{"formula": "Y4RuPt6Ge6", "sg": "Im-3m", "xc": "DFT (r2SCAN)", "unit cell volume (Z = 2) [Å³]": 601.8}
{"formula": "CuRu2NbHf2", "sg": "P4mm, tetragonal", "xc": "hybrid DFT (HSE06)", "cell volume [Å³]": 98.04, "number of atoms in the cell": 6, "volume per atom [Å³]": 16.34}